[r²SCAN+rVV10 with HSE06 band edges] triclinic ordered GeSe₀.₈₇₅S₀.₁₂₅ (P1̄), gallium-on-germanium substitution, crystallographic site 2i, (x, y, z) = (0.35, 0.46, 0.12): charge-state transition level (0/1+) referenced to the VBM = 0.30 eV, donor ionization energy (0/1+) = 1.11 eV, acceptor ionization energy (1-/0) = 0.42 eV, charge-state transition level (1-/0) under the CBM = 0.99 eV
[a hydrogen-like model (on r²SCAN's band mass)] orthorhombic zinc germanium nitride, interstitial beryllium (remark: a hydrogen-like estimate): depth of the deepest CTL from the closest band edge = 0.11 eV
[r²SCAN+rVV10] triclinic C₂₄H₄₂As₂Cl₂Pd (P1̄): theoretical band-gap energy = 2.6 eV
[r²SCAN] monoclinic AsS₂SbY₄ (P2/m): ε1 at 633 nm = 3.8, imaginary part of the relative permittivity at 633 nm = 4.3
[r²SCAN+rVV10] Na4CeNp3Te8 (R-3m): cohesion energy = 4.12 eV/atom, ρ = 6.20 g cm⁻³
[r²SCAN] trigonal K₃O₆RbSe₂ (P3̄): mean net atomic charge of Rb from Bader analysis = 0.86 e, mean net atomic charge of K from Bader analysis = 0.87 e, mean net atomic charge of Se from Bader analysis = 1.93 e, mean net atomic charge of O from Bader analysis = -1.22 e
[r²SCAN+rVV10 with HSE06 band edges] P63/mmc Zn(0001) on Fd-3m C(111) (remark: this method failed a lab check: a barrier's change between two metals on one substrate): n-type SBH = 4.22 eV, p-type SBH = 1.09 eV [expt.: Zn on C (diamond): Schottky barrier for holes = 0.92 eV ((001) face, hydrogen-terminated surface, I-V)]
[r²SCAN] tetragonal BaGe₆Rh₄ (I4̄2m): cell volume per atom = 18 Å³ per atom
[r²SCAN+rVV10] amorphous GeTeSe (atomic ratio Ge:Te:Se = 23:66:11) (remark: a learned potential made the glass; this method failed its lab check; its conductivities tend to be low): κAF at room temperature = 0.126 W/(m·K), thermal diffusivity κ/(ρc) at room temperature = 0.109 mm²/s
[r²SCAN] orthorhombic ruthenium ditelluride: average energy of the polar longitudinal-optic modes = 29 meV
[r²SCAN] rhombohedral Li₇O₆Sb (R3): average electron effective mass = 0.69 m_0
[LDA] tetragonal LaNiSb₂ (P4/nmm), neutral antisite antimony on the nickel sublattice, 32-site supercell: D(E) averaged from about 0.4 eV below to about 0.4 eV above EF = 0.563 states/eV per atom
[GGA-PBEsol] monoclinic Nb₅Ta₆ (C2/m) (remark: without LO-TO splitting): ω_max(Γ) = 200 cm-1
[r²SCAN+rVV10 with HSE06 band edges] orthorhombic Ag₃Sn(100) contact on orthorhombic Bi₂TeO₆(110) (remark: this method failed a lab check: a barrier's change between two metals on one substrate): n-type SBH = 0.261 eV, p-type SBH = 2.71 eV
[MACE-MPA-0 (machine-learned potential)] rhombohedral AgCo₄ (R3̄m): heat of formation = 0.2 eV/atom
[HSE] YTi₀.₇₅Fe₀.₂₅O₃ (Pnma), random mixed crystal: theoretical band-gap energy = 1.8 eV